{"formula": "Ca2TiO4", "sg": "Pnma", "xc": "r2SCAN shifted to the HSE06 gap", "long-wavelength refractive index": 1.82, "high-frequency dielectric constant": 3.30, "refractive index at 589 nm": 1.85, "birefringence in the long-wavelength limit": 0.055, "birefringence (λ = 589 nm)": 0.058, "Vd": 39}
{"formula": "Li2O2", "sg": "Immm", "xc": "r2SCAN shifted to the HSE06 gap", "long-wavelength refractive index": 1.60, "high-frequency dielectric constant": 2.55, "refractive index at 589 nm": 1.61, "birefringence in the long-wavelength limit": 0.295, "birefringence (λ = 589 nm)": 0.308, "Vd": 61}
{"formula": "C12H12N2O2", "sg": "P21/c", "xc": "r2SCAN+rVV10 shifted to the HSE06 gap", "long-wavelength refractive index": 1.77, "high-frequency dielectric constant": 3.13, "refractive index at 589 nm": 1.80, "birefringence in the long-wavelength limit": 0.244, "birefringence (λ = 589 nm)": 0.270, "Vd": 30}
{"formula": "Cs(NH3)NH2", "sg": "Pnma", "xc": "r2SCAN shifted to the HSE06 gap", "long-wavelength refractive index": 1.63, "high-frequency dielectric constant": 2.65, "refractive index at 589 nm": 1.65, "birefringence in the long-wavelength limit": 0.060, "birefringence (λ = 589 nm)": 0.077, "Vd": 33}
{"formula": "BaCdSn2F8", "sg": "P2/m", "xc": "r2SCAN+rVV10 shifted to the HSE06 gap", "long-wavelength refractive index": 1.76, "high-frequency dielectric constant": 3.11, "refractive index at 589 nm": 1.81, "birefringence in the long-wavelength limit": 0.178, "birefringence (λ = 589 nm)": 0.239, "Vd": 20}
{"formula": "Tl3IBr2", "sg": "P-3m1", "xc": "r2SCAN+rVV10 shifted to the HSE06 gap", "long-wavelength refractive index": 2.28, "high-frequency dielectric constant": 5.20, "refractive index at 589 nm": 2.44, "birefringence in the long-wavelength limit": 0.004, "birefringence (λ = 589 nm)": 0.004, "threshold energy for direct absorption of 1 per micrometer [eV]": 2.70}
{"formula": "Rb3AgS2", "sg": "Ibam", "xc": "r2SCAN+rVV10 shifted to the HSE06 gap", "long-wavelength refractive index": 1.87, "high-frequency dielectric constant": 3.51, "refractive index at 589 nm": 1.95, "birefringence in the long-wavelength limit": 0.084, "birefringence (λ = 589 nm)": 0.102, "Vd": 14}
{"formula": "YWO4Br", "sg": "C2/m", "xc": "r2SCAN shifted to the HSE06 gap", "long-wavelength refractive index": 1.95, "high-frequency dielectric constant": 3.79, "refractive index at 589 nm": 1.99, "birefringence in the long-wavelength limit": 0.122, "birefringence (λ = 589 nm)": 0.135, "Vd": 31}
{"formula": "Cs2AgSbI6", "sg": "Fm-3m", "xc": "r2SCAN+rVV10 shifted to the HSE06 gap", "long-wavelength refractive index": 2.62, "high-frequency dielectric constant": 6.85, "refractive index at 589 nm": 3.75, "threshold energy for direct absorption of 1 per micrometer [eV]": 2.01, "theoretical absorption threshold measured from the band-gap energy [eV]": 1.16, "threshold energy for direct absorption of 10 per micrometer [eV]": 2.02}
{"formula": "C15H12Br2N2", "sg": "P-1", "xc": "r2SCAN+rVV10 shifted to the HSE06 gap", "long-wavelength refractive index": 1.81, "high-frequency dielectric constant": 3.28, "refractive index at 589 nm": 1.86, "birefringence in the long-wavelength limit": 0.085, "birefringence (λ = 589 nm)": 0.094, "Vd": 24}
{"formula": "SrTaSbO6", "sg": "P-31c", "xc": "r2SCAN shifted to the HSE06 gap", "long-wavelength refractive index": 1.87, "high-frequency dielectric constant": 3.51, "refractive index at 589 nm": 1.91, "birefringence in the long-wavelength limit": 0.100, "birefringence (λ = 589 nm)": 0.109, "Vd": 38}
{"formula": "Cr2RuSe4", "sg": "P-1", "xc": "r2SCAN shifted to the HSE06 gap", "long-wavelength refractive index": 4.02, "high-frequency dielectric constant": 16.1, "refractive index at 589 nm": 3.75, "birefringence in the long-wavelength limit": 0.563, "birefringence (λ = 589 nm)": 0.460, "threshold energy for direct absorption of 1 per micrometer [eV]": 0.86}
{"formula": "Cs3Pb2PaTe6", "sg": "C2/m", "xc": "r2SCAN+rVV10 shifted to the HSE06 gap", "long-wavelength refractive index": 2.68, "high-frequency dielectric constant": 7.20, "refractive index at 589 nm": 3.19, "birefringence in the long-wavelength limit": 0.292, "birefringence (λ = 589 nm)": 0.672, "threshold energy for direct absorption of 1 per micrometer [eV]": 2.22}
{"formula": "TbAg(C2O4)(SO4)·H2O", "sg": "C2/m", "xc": "r2SCAN+rVV10 shifted to the HSE06 gap", "long-wavelength refractive index": 1.68, "high-frequency dielectric constant": 2.84, "refractive index at 589 nm": 1.71, "birefringence in the long-wavelength limit": 0.134, "birefringence (λ = 589 nm)": 0.139, "Vd": 47}
{"formula": "Ag3SeF", "sg": "R3", "xc": "r2SCAN shifted to the HSE06 gap", "long-wavelength refractive index": 2.64, "high-frequency dielectric constant": 6.95, "refractive index at 589 nm": 2.90, "birefringence in the long-wavelength limit": 0.057, "birefringence (λ = 589 nm)": 0.114, "threshold energy for direct absorption of 1 per micrometer [eV]": 1.56}
{"formula": "CsAg2BiCl6", "sg": "R3", "xc": "r2SCAN+rVV10 shifted to the HSE06 gap", "long-wavelength refractive index": 1.94, "high-frequency dielectric constant": 3.77, "refractive index at 589 nm": 2.00, "birefringence in the long-wavelength limit": 0.007, "birefringence (λ = 589 nm)": 0.010, "Vd": 22}
{"formula": "AgCrS2", "sg": "P63/mmc", "xc": "r2SCAN shifted to the HSE06 gap", "long-wavelength refractive index": 2.80, "high-frequency dielectric constant": 7.83, "refractive index at 589 nm": 3.14, "birefringence in the long-wavelength limit": 0.085, "birefringence (λ = 589 nm)": 0.050, "threshold energy for direct absorption of 1 per micrometer [eV]": 2.52}
{"formula": "edenharterite (TlPbAs3S6)", "xc": "r2SCAN shifted to the HSE06 gap", "long-wavelength refractive index": 2.80, "high-frequency dielectric constant": 7.82, "refractive index at 589 nm": 3.12, "birefringence in the long-wavelength limit": 0.199, "birefringence (λ = 589 nm)": 0.274, "threshold energy for direct absorption of 1 per micrometer [eV]": 2.50}
{"formula": "CdSn2O2IBr", "sg": "Cm", "xc": "r2SCAN+rVV10 shifted to the HSE06 gap", "long-wavelength refractive index": 2.35, "high-frequency dielectric constant": 5.54, "refractive index at 589 nm": 2.52, "birefringence in the long-wavelength limit": 0.227, "birefringence (λ = 589 nm)": 0.347, "threshold energy for direct absorption of 1 per micrometer [eV]": 2.58}
{"formula": "C12H8FeMoN2O4", "sg": "P21/m", "xc": "r2SCAN+rVV10 shifted to the HSE06 gap", "long-wavelength refractive index": 2.16, "high-frequency dielectric constant": 4.66, "refractive index at 589 nm": 1.94, "birefringence in the long-wavelength limit": 0.451, "birefringence (λ = 589 nm)": 0.817, "threshold energy for direct absorption of 1 per micrometer [eV]": 1.64}
{"formula": "KCuF5", "sg": "Imma", "xc": "r2SCAN shifted to the HSE06 gap", "long-wavelength refractive index": 2.12, "high-frequency dielectric constant": 4.50, "refractive index at 589 nm": 3.05, "birefringence in the long-wavelength limit": 0.837, "birefringence (λ = 589 nm)": 2.550, "threshold energy for direct absorption of 1 per micrometer [eV]": 2.37}
{"formula": "CeSe2Cl2", "sg": "C2/m", "xc": "r2SCAN+rVV10 shifted to the HSE06 gap", "long-wavelength refractive index": 2.53, "high-frequency dielectric constant": 6.38, "refractive index at 589 nm": 2.52, "birefringence in the long-wavelength limit": 0.173, "birefringence (λ = 589 nm)": 0.505, "threshold energy for direct absorption of 1 per micrometer [eV]": 1.42}
{"formula": "Na3Co3MnO8", "sg": "R-3m", "xc": "r2SCAN+U shifted to the HSE06 gap", "long-wavelength refractive index": 2.16, "high-frequency dielectric constant": 4.68, "refractive index at 589 nm": 2.26, "birefringence in the long-wavelength limit": 0.277, "birefringence (λ = 589 nm)": 0.320, "Vd": 17}
{"formula": "Rb2BaNb2O7", "sg": "C2/m", "xc": "r2SCAN shifted to the HSE06 gap", "long-wavelength refractive index": 2.04, "high-frequency dielectric constant": 4.17, "refractive index at 589 nm": 2.10, "birefringence in the long-wavelength limit": 0.073, "birefringence (λ = 589 nm)": 0.076, "Vd": 24}